Calculated properties

SrBi3Fe3TiO12 in R3, no. 146 | r2SCAN+U | volume of the conventional unit cell (hexagonal axes): 746.4 Å³ | number of formula units Z: 3 | volume per atom: 12.44 Å³
tetragonal BaTiO3 in P4mm | DFT-HSE06 | cell volume V (Z = 1): 64.36 Å³
BeSiS3 in C2221, no. 20 | DFT-r2SCAN | volume of the unit cell: 364.2 Å³ | number of formula units Z: 4 | volume per atom: 18.21 Å³
RbTiSe2 (rubidium titanium selenide) in C2/c, no. 15 | DFT-PBEsol | unit cell volume: 502.7 Å³ | number of formula units Z: 4
WReSSe3 in Pmn21, no. 31 | rVV10 | unit cell volume: 244.1 Å³ | number of atoms in the cell: 12 | volume per atom: 20.34 Å³
Sc3RuPd2Ga3 in P-62m | DFT-r2SCAN | volume of the conventional unit cell (Z = 1): 151.6 Å³ | volume per atom: 16.84 Å³
SmNi2Si2 (samarium nickel silicide) in I4/mmm, no. 139 | DFT-PBEsol | volume of the unit cell: 151.0 Å³ | number of formula units Z: 2 | volume per atom: 15.10 Å³
Rh-Pt-Ag compound RhPtAg in P2/m, no. 10 | DFT-r2SCAN | unit cell volume (6 atoms): 91.76 Å³
Ta-Fe-Ru-Al compound TaFeRuAl in F-43m, no. 216 | DFT-r2SCAN | conventional cell volume (Z = 4): 218.6 Å³
HfTi2SiO8 in Cmm2, no. 35 | MACE-MPA-0 (machine-learned potential) | unit cell volume (24 atoms): 250.0 Å³ | volume per atom: 10.42 Å³
InGa4P2As3 in R3m | PET-MAD-S 1.6 (machine-learned potential) | unit cell volume (hexagonal axes): 686.2 Å³ | number of formula units Z: 3
Zn3P2S8 in P-4n2, no. 118 | r2SCANh | unit cell volume: 558.0 Å³ | number of atoms in the cell: 26